Calculated properties

| Formula | Space group | Case | Method | Remark | Result |
|---|---|---|---|---|---|
| tetragonal Al2BiP | I-42d | point defect H_i | r2SCAN+rVV10, against HSE06's band edges | - | defect's deepest level, from the nearer band edge 0.51 eV; defect's donor level, below the conduction-band bottom 0.94 eV; defect's acceptor level, above the valence-band top 0.51 eV; formation energy of interstitial H⁺ at the valence-band top 1.03 eV |
| rhombohedral Te7O6F30 | R-3 | point defect P_Te | r2SCAN+rVV10, against HSE06's band edges | - | defect's deepest level, from the nearer band edge 2.11 eV; peak of the defect's emission 1.59 eV; defect's classical barrier to capture 0.58 eV |
| ζ-niobium(V) oxide | - | point defect Ru_i | r2SCAN, against HSE06's band edges | - | defect's deepest level, from the nearer band edge 2.01 eV |
| rock-salt zinc oxide | - | point defect Li_Zn | r2SCAN, against HSE06's band edges | with a trapped carrier that spread in a larger cell | defect's deepest level, from the nearer band edge 0.16 eV; defect's acceptor level, above the valence-band top 0.16 eV |
| monoclinic ordered ZnSiSb0.5As1.5 | C2 | point defect Cu_Zn | r2SCAN, against HSE06's band edges | - | defect's deepest level, from the nearer band edge 0.04 eV; Cu's acceptor level above the valence-band top 0.04 eV |